Computed values

At the PBEsol+D3(BJ) level, tetragonal Mg5Zn3O8 (space group I4/mmm) shows a volume of the unit cell of 298.5 Å³ and a number of formula units Z of 2. At the r²SCAN+rVV10 level, tetragonal TiPt3 (space group I4/mmm) shows a volume of the unit cell (Z = 2) of 119.7 Å³. At the PBE+U level, rhombohedral NiO (space group R-3m) shows a volume of the unit cell (hexagonal axes) of 57.22 Å³, a number of atoms in the cell of 6 and a volume per atom of 9.536 Å³. At the optB86b-vdW level, trigonal MgAl2Ge2 (space group P-3m1) shows a volume of the unit cell (Z = 1) of 99.10 Å³.